DFT results

Within DFT-r2SCAN, MnNi3 (space group Pmmm) is found to have an avg. Bader charge (Mn) of 0.60 e and an avg. Bader charge (Ni) of -0.20 e.
Within r2SCAN+rVV10, NbFeS5 (space group P2_1/m) (remark: may be too low, without LO-TO splitting) is found to have a phonon cut-off frequency ν_max of 527 cm⁻¹.
Within r2SCAN with spin–orbit coupling, AgPSe3 (space group C2/m) (remark: The undoped crystal's own electrons and holes change the coefficient by 10 μV/K or more up to 10¹⁹ per cm³ at 900 K, and the second set's often at heavier doping and lower temperature too. Those values hang on the gap, and on giving electrons and holes the same relaxation time. r2SCAN usually makes a gap too narrow. HSE06 gives these bands a gap of 1.53 eV) is found to have an intrinsic carrier concentration n_i at T = 600 K of 1.9e+16 cm⁻³ and an intrinsic carrier concentration n_i at T = 900 K of 9.8e+17 cm⁻³.
Within DFT-r2SCAN, Sn2SbO6 (space group P42/mnm) is found to have a C_abs/V of a small sphere in water (400–700 nm) of 11 μm²/μm³ and a C_abs/V of a small sphere in water (700–1350 nm) of 18 μm²/μm³.
CB electrons in In3BiS6 (space group P2_1/m) was studied in r2SCAN with spin–orbit coupling, where its Seebeck coefficient α for a doping density of 1e+18/cm³ at 600 K equals -623 μV K⁻¹, its Seebeck coefficient α for a doping density of 1e+19/cm³ at 600 K equals -425 μV K⁻¹, its Seebeck coefficient α for a doping density of 1e+20/cm³ at 600 K equals -228 μV K⁻¹ and its Seebeck coefficient α for a doping density of 1e+21/cm³ at 600 K equals -63 μV K⁻¹.
Within DFT-r2SCAN, Pt4Ca3Sr (space group P4/mmm) is found to have a formation energy from the elements of -0.87 eV atom⁻¹.
Within DFT-PBEsol, Cu6PdLi (space group P4/mmm) (1/1 SL) is found to have a calculated VBM–CBM gap of 0.00 eV.
Within DFT-r2SCAN, Pt3Sr2O9 (space group I23) is found to have a nearest-neighbour Pt–O distance of 1.97 Å and a nearest-neighbour Sr–O distance of 2.51 Å.
Within r2SCAN-L, Mg2PtSn (space group P63/mmc) is found to have a formation energy from the elements of -0.52 eV atom⁻¹.
Within DFT (LDA), CoWF6 (space group R-3) (remark: doubtful: it relaxed to a cell whose proportions differ from the given one's by over 8%) is found to have a formation energy from the elements of -2.47 eV atom⁻¹.
Within r2SCAN+rVV10, cubic TiW(110) [bcc (110)] deposited on tetragonal MgF2(110) (remark: this method failed a lab check: work of separation) is found to have a work of separation of 1.20 J m⁻².
Within MS1, CoIr9Ru2 (space group P4/mmm) (biaxially strained by +1.2% in the (001) plane) (remark: doubtful) is found to have a largest local magnetic moment (spin contribution) of 1.757 μB.
The (110) surface of Ba2SrB18 (space group P4/mmm) was studied in the study of adsorption in HSE06 (starting from r2SCAN's structures), where its hybrid-DFT (HSE06) adsorption energy for *O equals -2.28 eV, its hybrid-DFT (HSE06) adsorption energy for *S equals -3.00 eV and its difference in adsorption energies (O minus S) at the HSE06 level equals 0.722 eV.
Si on the Sb site in AgK2Sb3O9 (space group Pn-3) (under the most favorable growth conditions for the defect) was studied in r2SCAN with HSE06 band edges (remark: further charges may be stable), where its midgap formation energy equals 3.24 eV.
Within r2SCAN+rVV10, P63/mmc TiSe(10-10) on Fm-3m CaF2(111) (remark: this method failed a lab check: work of separation) is found to have a work of separation of 0.536 J m⁻².
Within DFT-r2SCAN, LaYCo2Si2 (space group P4mm) is found to have a DOS at E_F of 0.36 per eV per atom.
Within DFT-r2SCAN, TiNb6In2 (space group C2/m) is found to have a N_3d(E_F) of Ti in states/(eV·Ti atom) of 1.06, a N_4d(E_F) of Nb in states/(eV·Nb atom) of 0.75, a N_5s(E_F) of In in states/(eV·In atom) of 0.053 and a N_5p(E_F) of In in states/(eV·In atom) of 0.32.
MnCo (space group Pmma) (+1% biaxial strain in the (001) plane, other dimensions held) was studied in PET-OMat-S (machine-learned potential), where its softest optical mode frequency at q = 0 (negative if unstable) equals 154.2 cm⁻¹.
Within DFT-r2SCAN, CuNdSi (space group P6_3/mmc) is found to have a relative increase in electrical resistivity with temperature at room temperature of 0.37 % per K, a specific electrical resistance at 77 K of 7.0 micro-ohm cm, a 300 K resistivity of a 8 nm line along the most conductive of the three axes of 56 micro-ohm cm, a 300 K current-weighted mean free path of conduction electrons of 7.5 nm, a Drude scattering time τ at room temperature of 12 fs and a Wiedemann–Franz electronic thermal conductivity at room temperature of 16 W/(m·K).
Within r2SCAN+rVV10 with HSE06 band edges, cubic BaS(100) on top of cubic FeSi(100) is found to have a valence band offset E_v(film) − E_v(substrate) of -1.13 eV and a conduction band offset E_c(film) − E_c(substrate) of 0.481 eV.
Within DFT-r2SCAN, AlZnAu2Y (space group I-4m2) is found to have a DOS at E_F of 0.47 per eV per atom.
Within DFT-r2SCAN, a (011)-oriented surface of KAuO2 (potassium aurate) (space group Pmmm) (terminated by O over KAu) is found to have a calculated surface band gap of 1.37 eV.
Within DFT-r2SCAN, zinc blende gallium(III) arsenide (space group F-43m) (remark: signs depend on the cell's orientation) is found to have a piezoelectric constant e14 of -0.24 C m⁻². In experiments on it, the piezoelectric coefficient e14 is -0.16 C/m² (300 K).
Within DFT-r2SCAN, MoHf5N6 (space group C2/m) is found to have a L* of 87, an a* coordinate in CIELAB color space of 0.00, a yellowness (b*) of 3 and a metric chroma C*_ab of 3.